Computed values

- MgMnGe in P4/nmm, no. 129: rev-vdW-DF2 unit cell volume 96.65 Å³, number of atoms in the cell 6
- Pb2SnTiO6 in Pm: GGA-PBE unit cell volume (Z = 1) 137.7 Å³
- Rb2Na2TiTe4 in C222, no. 21: DFT-LDA unit cell volume (Z = 2) 657.1 Å³
- Hg2PoSe in P2/m, no. 10: r2SCAN+rVV10 unit cell volume 252.7 Å³, number of formula units Z 2
- TaNb4C5 in Amm2, no. 38: PET-OMat-S (machine-learned potential) unit cell volume 234.5 Å³, number of formula units Z 2, volume per atom 11.72 Å³
- Cs3TaSe3Te in Cmc21, no. 36: GGA-PBEsol unit cell volume 1313 Å³, number of formula units Z 4, volume per atom 41.02 Å³
- Y2CoAl3 in Cm, no. 8: r2SCAN meta-GGA unit cell volume (12 atoms) 237.2 Å³
- cubic dimagnesium germanide: r2SCAN meta-GGA unit cell volume (12 atoms) 256.2 Å³
- Hg2Zn2S3Se in P3m1, no. 156: r2SCAN meta-GGA unit cell volume 188.5 Å³, number of formula units Z 1
- PdPt3 in Pm-3m, no. 221: EAM (force field) unit cell volume (Z = 1) 59.63 Å³, volume per atom 14.91 Å³
- BaAgGa3 in Fmm2, no. 42: HSE06 hybrid DFT unit cell volume (20 atoms) 465.8 Å³, volume per atom 23.29 Å³
- La2GeSi in Pmc21: HSEsol+SOC unit cell volume 204.5 Å³, number of formula units Z 2
- VMoN2 in Imm2, no. 44: RPBE unit cell volume (8 atoms) 76.85 Å³
- BaRuIrAs2 in I-4m2, no. 119: r2SCAN+rVV10 unit cell volume (Z = 2) 212.4 Å³
- Li3AsO4 (lithium orthoarsenate) in P-43n, no. 218: GGA-PBEsol unit cell volume (Z = 2) 164.4 Å³, volume per atom 10.27 Å³
- Cs9TaAs8I6 in P4, no. 75: r2SCAN+rVV10 unit cell volume 1050 Å³, number of atoms in the cell 24
- LiCu2Cd in P63/mmc, no. 194: GGA-PBEsol unit cell volume 116.9 Å³, number of formula units Z 2, volume per atom 14.61 Å³
- NdTb in P63/mmc, no. 194: r2SCAN meta-GGA unit cell volume (4 atoms) 134.9 Å³
- Al2GaNSb2 in P3m1: PET-OMat-S (machine-learned potential) unit cell volume (Z = 1) 141.1 Å³
- Mo2N in R-3m: GGA-PBE unit cell volume (hexagonal axes) 108.9 Å³, number of formula units Z 3
- C18H10Cl2O2Se2 in P-1: r2SCAN+D3(BJ) unit cell volume (Z = 1) 384.1 Å³
- MnGeO3 (manganese metagermanate) in R3c, no. 161: r2SCAN meta-GGA unit cell volume (hexagonal axes) 295.5 Å³, number of formula units Z 6
- BiInTe3 in R3m, no. 160: r2SCAN+D3(BJ) unit cell volume (hexagonal axes, Z = 3) 497.0 Å³
- NaAuP2 in Cm, no. 8: TM (remark: doubtful: the cell isn't fully relaxed) unit cell volume (8 atoms) 176.3 Å³, volume per atom 22.04 Å³